First-principles data

Compound  Symmetry  Method  Result
cadmium thioaluminate (CdAl2S4)  R-3m  DFT-LDA  unit-cell volume (hexagonal axes) 432.4 Å³; number of formula units Z 3; volume per atom 20.59 Å³
Pt4Sc7Y3  C2/m  r2SCAN meta-GGA  unit cell volume (Z = 2) 633.6 Å³; volume per atom 22.63 Å³
CuIr2Mo  P4/mmm  HSE06 hybrid DFT  cell volume (Z = 1) 55.26 Å³
Zr2TiSi6  Cmcm  r2SCAN meta-GGA  volume of the conventional unit cell (36 atoms) 571.7 Å³
cesium auride (CsAu)  Cmcm  r2SCAN meta-GGA  unit-cell volume 321.0 Å³; number of formula units Z 4
NaIr2  Fd-3m  PET-MAD-S 1.6 (machine-learned potential)  unit cell volume 404.3 Å³; number of atoms in the cell 24
CsRbPb2I6  Pmn21  MACE-MPA-0 (machine-learned potential)  unit cell volume 950.1 Å³; number of formula units Z 2
ordered Mg0.6Zn0.4O  Immm  MACE-MPA-0 (machine-learned potential)  unit-cell volume 197.4 Å³; number of atoms in the cell 20
Rb2NaRhF6  Fm-3m  MS1  unit cell volume (Z = 4) 627.6 Å³
ZrCdAg2S4  I-42m  r2SCAN meta-GGA  volume of the conventional unit cell (Z = 2) 394.0 Å³
AlB2-type ZrB2  P6/mmm  BLYP  volume of the conventional unit cell (Z = 1) 32.01 Å³; volume per atom 10.67 Å³
Zn3SeS2  P3_1  r²SCAN+rVV10  volume of the unit cell (18 atoms) 366.7 Å³
WBi2O7  Pca2_1  r²SCAN+rVV10  volume of the unit cell 1134 Å³; number of atoms in the cell 80; volume per atom 14.17 Å³
V2Ti2C3  R3m  PET-OMat-S (machine-learned potential)  cell volume V (hexagonal axes, Z = 3) 224.3 Å³; volume per atom 10.68 Å³
Re2Hf  Fd-3m  DFT (PBE)  unit cell volume 416.6 Å³; number of atoms in the cell 24; volume per atom 17.36 Å³
AgTi4  I4/mmm  HSE06 hybrid DFT  unit cell volume 172.5 Å³; number of atoms in the cell 10; volume per atom 17.25 Å³